Within r2SCAN+rVV10, triclinic C14H14B2N2NiO8S4 (P-1) is found to have a mean net atomic charge of N from Bader analysis of -1.37 e, a mean net atomic charge of H from Bader analysis of 0.33 e, a mean net atomic charge of Ni from Bader analysis of 0.60 e, a mean net atomic charge of B from Bader analysis of 2.32 e, a mean net atomic charge of C from Bader analysis of 0.28 e and a mean net atomic charge of O from Bader analysis of -1.32 e.
orthorhombic VAlGe (Fdd2) was studied in r²SCAN, where its electric field gradient (EFG) Vzz at vanadium nuclei equals -1.50 ×10²¹ V/m², its V quadrupolar asymmetry parameter ηQ equals 0.27, its V quadrupolar coupling constant CQ (absolute value) equals 1.88 MHz, its highest NQR transition frequency for V equals 0.401 MHz, its electric field gradient (EFG) Vzz at aluminum nuclei equals -2.27 ×10²¹ V/m² and its Al quadrupolar asymmetry parameter ηQ equals 0.14.
A (1 1 0) slab of tetragonal FeAl (iron monoaluminide) (P4/mmm) was studied in RPBE, where its E_ads(C) from RPBE equals 2.04 eV.
trigonal Ba3Cu2 (P-3m1) was studied in r²SCAN, where its wavelength of the reflectance dip equals 530 nm and its reflectivity at the dip equals 21 %.
Within r²SCAN, hexagonal Hf4C2TeS (P-6m2) is found to have a CIELAB lightness of 74, an a* value of 3, a CIE b* of 11 and a chroma C* of 11.
Within r²SCAN, Ag4Al7 (C2/m) is found to have a formation enthalpy of 0.0 eV/atom.
monoclinic Sr2OBrCl (C2/m) was studied in r2SCAN+rVV10, where its computed Eg^dir equals 4.02 eV.
Holes in the valence band of orthorhombic CsCuO (Cmcm) was studied in HSE06 with spin–orbit coupling, where its maximum power factor divided by relaxation time at 300 K equals 17 ×10¹⁰ W/(m K² s), its maximum power factor divided by relaxation time at 600 K equals 42 ×10¹⁰ W/(m K² s) and its maximum power factor divided by relaxation time at 900 K equals 60 ×10¹⁰ W/(m K² s).